Compound, Space group, Functional, Remark, Total spin moment [μB per formula unit]
S4SnV, "Cmmm, No. 65", PBEsol, another spin order may be lower, 1.05